Na2CuPdCl6 in P2_1/m; r2SCAN+rVV10; cell volume V (Z = 2) 469.0 Å³
Cd3Se2S in Cc; r2SCAN+rVV10; cell volume V 653.0 Å³; number of atoms in the cell 24
HfSH2 in R3m; DFT (LDA); cell volume V (hexagonal axes, Z = 3) 124.6 Å³
TiS2 in P6_3/mmc; DFT (LDA); cell volume V 106.0 Å³; number of atoms in the cell 6
Hf2NbS3Te3 in P3m1; r2SCAN+D3(BJ); cell volume V 224.5 Å³; number of formula units Z 1
CaMgRh4O8 in F-43m; MACE-MPA-0 (machine-learned potential); cell volume V 687.3 Å³; number of formula units Z 4
Co2Pt4CuAl in Cm; PET-OMat-S (machine-learned potential); cell volume V 223.0 Å³; number of atoms in the cell 16; volume per atom 13.94 Å³
Ga4SbAs3 in P-43m; PBEsol+D3(BJ); cell volume V 186.9 Å³; number of formula units Z 1; volume per atom 23.36 Å³
In2AsSb in P3m1; PET-OMAD-S (machine-learned potential); cell volume V 125.5 Å³; number of formula units Z 1
L12 TaRh3 in Pm-3m; HSE06+D3; cell volume V (Z = 1) 55.00 Å³
IrRhCoAl3 in P4mm; r2SCAN+rVV10; cell volume V 75.67 Å³; number of atoms in the cell 6; volume per atom 12.61 Å³
rocksalt GaN in Fm-3m; PBEsol+D3(BJ); cell volume V 73.74 Å³; number of formula units Z 4
stephanite (Ag5SbS4); PBE+D3; cell volume V 800.8 Å³; number of atoms in the cell 40; volume per atom 20.02 Å³
Hf3Sn in Pm-3n; r2SCAN+D3(BJ)-ATM; cell volume V (Z = 2) 170.9 Å³
Ag5PS4Cl2 in Amm2; MACE-MPA-0 (machine-learned potential); cell volume V (Z = 2) 542.3 Å³
YCo3B2 in P6/mmm; BLYP; cell volume V 67.86 Å³; number of atoms in the cell 6
InAlP2 in P-4m2; DFT-PBEsol; cell volume V 182.3 Å³; number of formula units Z 2; volume per atom 22.79 Å³
YPdAs in P-6m2; optB88-vdW; cell volume V (Z = 1) 61.76 Å³; volume per atom 20.59 Å³
TaPdGe in P-6m2; WC (remark: doubtful: the cell isn't fully relaxed); cell volume V 46.68 Å³; number of formula units Z 1
Ag3P11 in Cm; DFT-r2SCAN; cell volume V (Z = 2) 575.1 Å³
FeAs2 in I4/mcm; TM; cell volume V (12 atoms) 166.7 Å³
InN in P-6m2; GFN1-xTB (tight binding); cell volume V (Z = 1) 30.49 Å³
Sr6Sn2O in P-3m1; DFT-PBEsol; cell volume V 277.9 Å³; number of formula units Z 1
Ti2Ni in I4/mcm; SevenNet-0 (machine-learned potential); cell volume V (Z = 4) 178.6 Å³